DFT results

MACE-MPA-0 (machine-learned potential) predicts that Nb2Co2GeTi (Pmc21) has a unit cell volume (Z = 2) of 175.5 Å³ and a volume per atom of 14.63 Å³.
DFT (r2SCAN) predicts that Sn3HgZn3S7 (R3m) has a unit-cell volume (hexagonal axes, Z = 3) of 1094 Å³ and a volume per atom of 26.04 Å³.
r2SCAN+rVV10 predicts that TlAuSe (P4/nmm) has a unit cell volume (Z = 2) of 145.6 Å³.
DFT (PBEsol) gives HgZn3S2Se2 (P3m1) a unit cell volume (8 atoms) of 178.5 Å³.
DFT (LDA) gives RuIr2 (P-3m1) a unit cell volume of 40.57 Å³ and a number of atoms in the cell of 3.
PET-MAD-S 1.6 (machine-learned potential) predicts that La2VMoN4 (P-6m2) has a unit cell volume (8 atoms) of 99.75 Å³ and a volume per atom of 12.47 Å³.
r2SCAN+D3(BJ)-ATM gives NbSn3SSe7 (P3m1) a volume of the conventional unit cell of 300.1 Å³, a number of atoms in the cell of 12 and a volume per atom of 25.01 Å³.
DFT (PBEsol) predicts that Ca2CdAs2 (Cmc2_1) has a volume of the unit cell of 491.7 Å³, a number of formula units Z of 4 and a volume per atom of 24.59 Å³.
GFN1-xTB (tight binding) gives Ge13Sn3 (Cm) a unit-cell volume of 823.2 Å³, a number of formula units Z of 2 and a volume per atom of 25.72 Å³.
MACE-MPA-0 (machine-learned potential) gives SrZrAg2Ga2 (Imm2) a cell volume V of 262.9 Å³ and a number of formula units Z of 2.
r2SCAN+rVV10 predicts that Sr2CdWO6 (P2_1/c) has a volume of the conventional unit cell (20 atoms) of 270.2 Å³ and a volume per atom of 13.51 Å³.
rigid-ion Morse (force field) predicts that MgZn2O3 (I4/mmm) has a cell volume of 110.5 Å³, a number of atoms in the cell of 12 and a volume per atom of 9.211 Å³.
r2SCAN+rVV10 gives VRhGa (I4mm) a unit cell volume of 80.59 Å³ and a number of formula units Z of 2.
DFT (PBEsol) predicts that CaCoO (P4_2/mmc) has a unit cell volume (Z = 2) of 84.13 Å³.
PET-OMat-S (machine-learned potential) gives WN (Cmcm) a unit cell volume (16 atoms) of 164.8 Å³ and a volume per atom of 10.30 Å³.
HSE06+D3 predicts that NH4Cl (P-43m) has a cell volume of 55.26 Å³ and a number of formula units Z of 1.